1. Zr2Co3Sn in P63/mmc: r²SCAN mean Bader charge on zirconium atoms 1.36 e, mean Bader charge on cobalt atoms -0.66 e, mean Bader charge on tin atoms -0.74 e
2. TiRhGa in P63/mmc: r²SCAN mean Bader charge on titanium atoms 1.27 e, mean Bader charge on rhodium atoms -1.24 e, mean Bader charge on gallium atoms -0.02 e
3. V6O5F19 in P1: r2SCAN+U+rVV10 mean Bader charge on vanadium atoms 2.48 e, mean Bader charge on oxygen atoms -0.74 e, mean Bader charge on fluorine atoms -0.59 e
4. LaPdAl2Ge in I4mm: r²SCAN mean Bader charge on lanthanum atoms 1.48 e, mean Bader charge on palladium atoms -2.71 e, mean Bader charge on aluminum atoms 1.44 e, mean Bader charge on germanium atoms -1.65 e
5. Zr3Co8Al in R3m: r²SCAN mean Bader charge on zirconium atoms 1.45 e, mean Bader charge on cobalt atoms -0.65 e, mean Bader charge on aluminum atoms 0.84 e
6. NiRuZnAl in F-43m: r²SCAN mean Bader charge on nickel atoms -0.63 e, mean Bader charge on ruthenium atoms -1.59 e, mean Bader charge on zinc atoms 0.30 e, mean Bader charge on aluminum atoms 1.91 e
7. C10H14O in Cmc21: r2SCAN+rVV10 mean Bader charge on carbon atoms 0.11 e, mean Bader charge on hydrogen atoms 0.01 e, mean Bader charge on oxygen atoms -1.21 e
8. C2H8Fe2N8O7S4 in P-1: r2SCAN+rVV10 mean Bader charge on iron atoms 1.10 e, mean Bader charge on carbon atoms 1.11 e, mean Bader charge on oxygen atoms -0.83 e, mean Bader charge on nitrogen atoms -0.63 e, mean Bader charge on hydrogen atoms 0.49 e, mean Bader charge on sulfur atoms 0.61 e
9. kalsilite (KAlSiO4) in P63: r²SCAN mean Bader charge on potassium atoms 0.88 e, mean Bader charge on aluminum atoms 2.58 e, mean Bader charge on silicon atoms 3.34 e, mean Bader charge on oxygen atoms -1.70 e
10. Sr2Au3InGe4 in P-4m2: r²SCAN mean Bader charge on strontium atoms 1.44 e, mean Bader charge on gold atoms -0.94 e, mean Bader charge on indium atoms 0.38 e, mean Bader charge on germanium atoms -0.11 e
11. SrMgSnSe4 in Fdd2: r2SCAN+rVV10 mean Bader charge on strontium atoms 1.56 e, mean Bader charge on magnesium atoms 1.65 e, mean Bader charge on tin atoms 1.28 e, mean Bader charge on selenium atoms -1.12 e
12. BaPdZn in P63/mmc: r²SCAN mean Bader charge on barium atoms 1.23 e, mean Bader charge on palladium atoms -1.09 e, mean Bader charge on zinc atoms -0.14 e
13. Nb4CoPt3 in Pmm2: r²SCAN mean Bader charge on niobium atoms 1.09 e, mean Bader charge on cobalt atoms -0.60 e, mean Bader charge on platinum atoms -1.25 e
14. BaMgSn6 in P4/mmm: r²SCAN mean Bader charge on barium atoms 1.28 e, mean Bader charge on magnesium atoms 1.40 e, mean Bader charge on tin atoms -0.45 e
15. Li5SbO5 in C2/m: r²SCAN mean Bader charge on lithium atoms 0.89 e, mean Bader charge on antimony atoms 3.07 e, mean Bader charge on oxygen atoms -1.51 e
16. AuTeCl in P21/c: r2SCAN+rVV10 mean Bader charge on gold atoms 0.05 e, mean Bader charge on tellurium atoms 0.46 e, mean Bader charge on chlorine atoms -0.51 e
17. C13H14FIN2 in P-1: r2SCAN+rVV10 mean Bader charge on carbon atoms 0.18 e, mean Bader charge on hydrogen atoms 0.06 e, mean Bader charge on nitrogen atoms -1.30 e, mean Bader charge on iodine atoms 0.18 e, mean Bader charge on fluorine atoms -0.70 e
18. Cs3Pb2P7O21 in P-1: r²SCAN mean Bader charge on cesium atoms 0.92 e, mean Bader charge on lead atoms 1.60 e, mean Bader charge on phosphorus atoms 3.85 e, mean Bader charge on oxygen atoms -1.57 e
19. C26H16N2S2 in P-1: r2SCAN+rVV10 mean Bader charge on carbon atoms 0.04 e, mean Bader charge on hydrogen atoms 0.06 e, mean Bader charge on nitrogen atoms -1.29 e, mean Bader charge on sulfur atoms 0.22 e
20. Tl3Sc3HfTe8 in R-3m: r2SCAN+rVV10 mean Bader charge on thallium atoms 0.51 e, mean Bader charge on scandium atoms 1.69 e, mean Bader charge on hafnium atoms 1.88 e, mean Bader charge on tellurium atoms -1.06 e
21. CaGe3 in I4/mmm: r²SCAN mean Bader charge on calcium atoms 1.37 e, mean Bader charge on germanium atoms -0.46 e
22. La2O(CN2)2 in C2/c: r²SCAN mean Bader charge on lanthanum atoms 2.16 e, mean Bader charge on carbon atoms 1.68 e, mean Bader charge on oxygen atoms -1.35 e, mean Bader charge on nitrogen atoms -1.58 e
23. NiGeAs4 in P21/c: r²SCAN mean Bader charge on nickel atoms 0.15 e, mean Bader charge on germanium atoms 0.50 e, mean Bader charge on arsenic atoms -0.16 e
24. ErIr3B2 in P6/mmm: r²SCAN mean Bader charge on erbium atoms 1.75 e, mean Bader charge on iridium atoms -0.62 e, mean Bader charge on boron atoms 0.05 e